First-principles data

formula; space group; case; functional; result; expt.
TlBi2F7; Cm; -; r2SCAN; volume 17 Å³ per atom; -
MgZrOs2; Fm-3m; -; r2SCAN+rVV10, from the optical spectrum; Drude plasma energy ħω_p 5.84 eV; -
CuLi3N2Sr; Imma, #74; temperature: 300; Boltzmann equation in r2SCAN; "mean κ_lat at T = 300 K obtained by solving the phonon Boltzmann equation with r2SCAN force constants 7.78 W/mK; lattice thermal conductivity along the least conductive direction at 300 K (r2SCAN) 2.29 W/mK; κ_L,max/κ_L,min (r2SCAN, 300 K) 5.6; mean fractional phonon linewidth ⟨Γ/ω⟩ at T = 300 K from r²SCAN 2.6 %; proportion of κ_L due to wave-like phonon tunnelling at 300 K (Boltzmann equation, r2SCAN) 5 %"; -
CaRh2Si2; I4/mmm, #139; -; r2SCAN; "mass density 6.04 g cm⁻³; signed distance to the hull of all other phases (positive above) -115 meV per atom; cohesive energy 5.51 eV atom⁻¹; density of states at the Fermi level 0.28 per eV per atom"; -
BH4In; F-43m, #216; -; r2SCAN; ΔH_f 0.0 eV atom⁻¹; -
Na2O2; Immm; -; r2SCAN; "mass density 2.51 g cm⁻³; signed distance to the hull of all other phases (positive above) 10 meV per atom; cohesive energy 3.15 eV atom⁻¹"; Na2O2 (P-62m): density = 2.61 g/cm³
hexagonal sodium phosphide; P63/mmc, #194; -; HSE06; calculated energy band gap 1.1 eV; -
Ta2Si; I4/mcm; -; r2SCAN+rVV10; "mass density 13.57 g cm⁻³; signed distance to the hull of all other phases (positive above) -5 meV per atom; cohesive energy 7.79 eV atom⁻¹; density of states at the Fermi level 0.47 per eV per atom"; density = 13.56 g/cm³ (Al2Cu type)